Simulation summary

Crystal	Space group	System	Functional	Remark	Result
Zr (0001) on YF3 (010)	-	-	r²SCAN+rVV10	this method failed a lab check: a work of adhesion's change between two substrates	W_sep 0.84 J m⁻²; work of adhesion (capped at twice the metal surface energy) 0.84 J m⁻²; wetting angle 125 °
amorphous La2O3	-	Cl_O, site mean, ε_F = ε_VBM, chemical potentials taken from the total energies of the Cl2 and O2 molecules	r2SCAN meta-GGA	the same calculation in HSE06 failed its lab check; a learned potential made the glass	formation energy in charge state +1 -0.80 eV; formation energy in charge state 0 2.53 eV; formation energy in charge state -1 6.13 eV
Ag1 Ca1 Cu1 Y1	No. 216	-	r2SCAN meta-GGA	-	lightness (L*) 72; a* value -8; CIELAB b* 10; C* 13
RbCmCl4	P-1	-	r²SCAN+rVV10	-	heat of formation -2.54 eV atom⁻¹